[DFT-LDA] orthorhombic In₂Al₂N₃As (Pmm2, #25): unit-cell volume = 119.9 Å³, number of atoms in the cell = 8
[PET-OMat-S (machine-learned potential)] cubic Ta (Im3̄m, #229): unit-cell volume = 36.50 Å³, number of atoms in the cell = 2, volume per atom = 18.25 Å³